{"formula": "Si0.4286N0.5714 glass", "case": "interstitial Pt (Pt_i)", "xc": "HSE06 hybrid DFT", "remark": "this method missed its lab check in oxides; a learned potential made the glass", "σ[ε_vert(+2→+1) − E_VBM] over sites [eV]": 0.55, "σ[ε_vert(+1→0) − E_VBM] over sites [eV]": 0.44, "σ[ε_vert(0→+1) − E_VBM] over sites [eV]": 0.18, "σ[ε_vert(-1→0) − E_VBM] over sites [eV]": 0.43}
{"formula": "Al25Hf12.5O62.5 glass", "case": "Cd substitutional on Hf (Cd_Hf)", "xc": "HSE06 hybrid DFT", "remark": "this method missed its lab check; a learned potential made the glass", "σ[ε_vert(-1→-2) − E_VBM] over sites [eV]": 0.38}
{"formula": "Nb28.57O71.43 glass", "case": "Ga substitutional on Nb (Ga_Nb)", "xc": "HSE06 hybrid DFT", "remark": "this method missed its lab check; a learned potential made the glass", "σ[ε_vert(-1→-2) − E_VBM] over sites [eV]": 0.28}
{"formula": "O71.43Ta28.57 glass", "case": "Au substitutional on Ta (Au_Ta)", "xc": "HSE06 hybrid DFT", "remark": "this method missed its lab check; a learned potential made the glass", "σ[ε_vert(-4→-3) − E_VBM] over sites [eV]": 0.16}
{"formula": "amorphous ZrO2", "case": "interstitial Cl", "xc": "HSE06 hybrid DFT", "remark": "this method missed its lab check; a learned potential made the glass; only 2 of 6 sites gave a value", "σ[ε_vert(-1→0) − E_VBM] over sites [eV]": 0.03}
{"formula": "La18.18O63.64Si18.18 glass", "case": "Al substitutional on La (Al_La)", "xc": "HSE06 hybrid DFT", "remark": "this method missed its lab check; a learned potential made the glass; only 3 of 6 sites gave a value", "σ[ε_vert(-1→0) − E_VBM] over sites [eV]": 0.41}
{"formula": "Al50N50 glass", "case": "interstitial Ag (Ag_i)", "xc": "HSE06 hybrid DFT", "remark": "this method missed its lab check in oxides; a learned potential made the glass; only 2 of 6 sites gave a value", "σ[ε_vert(+3→+2) − E_VBM] over sites [eV]": 0.32}
{"formula": "Al18.18O63.64Zr18.18 glass", "case": "interstitial Co (Co_i)", "xc": "HSE06 hybrid DFT", "remark": "this method missed its lab check; a learned potential made the glass; only 2 of 6 sites gave a value", "σ[ε_vert(+3→+4) − E_VBM] over sites [eV]": 0.24}
{"formula": "Al42.86N14.29O42.86 glass", "case": "C substitutional on Al (C_Al)", "xc": "HSE06 hybrid DFT", "remark": "this method missed its lab check in oxides; a learned potential made the glass; only 2 of 6 sites gave a value", "σ[ε_vert(+1→0) − E_VBM] over sites [eV]": 0.37}